First-principles data

MgSc2S4 [Fd-3m] by PET-OMat-S (machine-learned potential) -> unit cell volume (Z = 8) 1226 Å³, volume per atom 21.89 Å³
InY₃S₃Se₃ [No. 160] by PET-OMAD-S+D3(BJ) (machine-learned potential) -> unit cell volume (hexagonal axes, 30 atoms) 720.2 Å³